IrCaNaH6 (No. 216), calculated at 300 K by r²SCAN → cubic forces at classical thermal displacements percent of harmonic 19, tunnelling percent of conductivity 2
C5A3 (Al6Ca5O14), calculated at 600 K by r²SCAN → cubic forces at classical thermal displacements percent of harmonic 21, four phonon percent of heat carrying phonons scattering 16, tunnelling percent of conductivity 53
Th2Rb2S5 (No. 64), calculated at 300 K by r2SCAN+rVV10 → cubic forces at classical thermal displacements percent of harmonic 17, four phonon percent of heat carrying phonons scattering 5, tunnelling percent of conductivity 10
CaFe2(P2O7)2 (P-1), at 300 K by r2SCAN+U → cubic forces at classical thermal displacements percent of harmonic 13, four phonon percent of heat carrying phonons scattering 16, tunnelling percent of conductivity 19
SnCs2S3 (No. 12), calculated at 300 K by r2SCAN+rVV10 → cubic forces at classical thermal displacements percent of harmonic 22, four phonon percent of heat carrying phonons scattering 28, tunnelling percent of conductivity 25
CaSnS2F (P4/nmm), at 600 K by r2SCAN+rVV10 → cubic forces at classical thermal displacements percent of harmonic 30, four phonon percent of heat carrying phonons scattering 18, tunnelling percent of conductivity 11
In4CdP4S (No. 160), calculated at 600 K by r2SCAN+rVV10 → cubic forces at classical thermal displacements percent of harmonic 26, four phonon percent of heat carrying phonons scattering 36, tunnelling percent of conductivity 1
tavorite LiFePO5H, calculated at 600 K by r2SCAN+U → cubic forces at classical thermal displacements percent of harmonic 23, four phonon percent of heat carrying phonons scattering 17, tunnelling percent of conductivity 25
gamma-P3N5 (No. 44), calculated at 600 K by r²SCAN → cubic forces at classical thermal displacements percent of harmonic 13, four phonon percent of heat carrying phonons scattering 5, tunnelling percent of conductivity 2
PtCuAg2O4 (No. 10), calculated at 300 K by r²SCAN → cubic forces at classical thermal displacements percent of harmonic 15, four phonon percent of heat carrying phonons scattering 27, tunnelling percent of conductivity 6
L12 Pd3Fe, calculated at 600 K by r²SCAN → cubic forces at classical thermal displacements percent of harmonic 26, four phonon percent of heat carrying phonons scattering 15, tunnelling percent of conductivity 12
RuLa2Ba4SbO12 (No. 12), calculated at 300 K by r²SCAN → cubic forces at classical thermal displacements percent of harmonic 15, four phonon percent of heat carrying phonons scattering 20, tunnelling percent of conductivity 31
Sc2Pt2O7 (No. 227), calculated at 300 K by r²SCAN → cubic forces at classical thermal displacements percent of harmonic 12, four phonon percent of heat carrying phonons scattering 5, tunnelling percent of conductivity 3
CaTi2O5 (Pbam), at 600 K by r²SCAN → cubic forces at classical thermal displacements percent of harmonic 21, four phonon percent of heat carrying phonons scattering 17, tunnelling percent of conductivity 50
ScGaTeO6 (P-31c), at 300 K by r²SCAN → cubic forces at classical thermal displacements percent of harmonic 13, four phonon percent of heat carrying phonons scattering 2, tunnelling percent of conductivity 3
ZnLaSbO (No. 129), calculated at 300 K by r²SCAN → cubic forces at classical thermal displacements percent of harmonic 19, four phonon percent of heat carrying phonons scattering 13, tunnelling percent of conductivity 3